At the r²SCAN level, the (012) surface of orthorhombic ordered Mg0.5Cd0.5As2 [F222, No. 22] (remark: perhaps lowered by a distortion) shows a γ_surf of 0.63 J m⁻². According to HISS+SOC, the (010) surface of PBr5 [Pbcm] (8.8 Å film) (remark: doubtful: it includes the strain energy of another functional's geometry) has a γ_surf of 0.06 J m⁻². At the r²SCAN+rVV10 level, the (010) surface of monoclinic AcNbO4 [P2/c, No. 13] shows a γ_surf of 0.79 J m⁻². At the r²SCAN level, the (11-1) surface of double perovskite Ca2ScSbO6 shows a γ_surf of 1.42 J m⁻². At the r²SCAN level, the (12-2) surface of monoclinic TlTa2S4 [P2_1/m, No. 11] (remark: perhaps lowered by a distortion) shows a γ_surf of 0.28 J m⁻². According to r²SCAN+SOC, the (101) surface of tetragonal Nb2Ru3Al [P4/mmm, No. 123] (film thickness 11.7 Å) has a γ_surf of 2.83 J m⁻². According to r²SCAN, the (011) surface of orthorhombic La11InGa20O48 [F222, No. 22] has a γ_surf of 1.23 J m⁻². According to r²SCAN+U, the (2-1-16) surface of rhombohedral Ca2Fe3Sb(PO4)6 [R3, No. 146] (remark: perhaps lowered by a distortion) has a γ_surf of 0.88 J m⁻². At the r²SCAN level, the (001) surface of tetragonal LaSc3Ge2 [P4/nmm, No. 129] shows a γ_surf of 0.63 J m⁻². At the r²SCAN level, the (110) surface of monoclinic Ba2Rh2Pb [C2/c, No. 15] shows a γ_surf of 0.66 J m⁻². At the r²SCAN level, the (001) surface of tetragonal HfZr4C4 [I4/m, No. 87] shows a γ_surf of 1.73 J m⁻². According to r²SCAN, the (100) surface of tetragonal TmZnSn2 [P4/nmm, No. 129] (TmZnSn2-terminated, with TmZnSn2 beneath) has a γ_surf of 0.93 J m⁻². At the PBEsol level, the (11-20) surface of Sc2ZrN2 [R-3m] (9.6 Å film) shows a γ_surf of 2.22 J m⁻². At the r²SCAN+rVV10 level, the (021) surface of orthorhombic KCuSe2 [Pmmm, No. 47] shows a γ_surf of 0.33 J m⁻². According to r²SCAN+U, the (10-14) surface of rhombohedral NaBi2FeO6 [R3, No. 146] (remark: may be polar) has a γ_surf of 0.83 J m⁻². At the PBEsol+U level, the (10-11) surface of SrTiO3 [R-3] (8.9 Å film) (remark: doubtful: it includes the strain energy of another functional's geometry) shows a γ_surf of 0.96 J m⁻². At the r²SCAN level, the (001) surface of tetragonal NaBa2Sc2Os6Si6 [I4/mmm, No. 139] shows a γ_surf of 0.23 J m⁻². According to r²SCAN, the (311) surface of cubic ZnSc2O4 [Fd-3m, No. 227] has a γ_surf of 1.46 J m⁻². According to r²SCAN, the (11-23) surface of hexagonal ZnInF3 [P6_3/mmc, No. 194] (remark: perhaps lowered by a distortion) has a γ_surf of 0.34 J m⁻². According to r²SCAN, the (110) surface of tetragonal magnesium boron nitride [P4/mmm, No. 123] (film thickness 8.7 Å) has a γ_surf of 0.83 J m⁻². At the HSE06 level, the (100) surface of orthorhombic Ta2InSe2S2 [Imm2, No. 44] (film thickness 5.1 Å) (remark: doubtful: it includes the strain energy of another functional's geometry) shows a γ_surf of 0.89 J m⁻². According to r²SCAN, the (10-11) surface of hexagonal Sc2SiBSe [P-6m2, No. 187] has a γ_surf of 1.24 J m⁻². At the r²SCAN level, the (10-14) surface of GaF3 [R-3c] shows a γ_surf of 0.92 J m⁻². According to r²SCAN, the (131) surface of CsMo2O6 [Cmmm] has a γ_surf of 0.53 J m⁻².